DFT results

When Tl2MgP2 [P63/mmc] is calculated with PBEsol+D3(BJ), the unit cell volume (10 atoms) is 226.0 Å³ and the volume per atom is 22.60 Å³. We ran r2SCAN+U+rVV10 on MnCu2Cs3Br8 [P-3m1] and found that its unit cell volume (14 atoms) is 467.9 Å³ and its volume per atom is 33.42 Å³.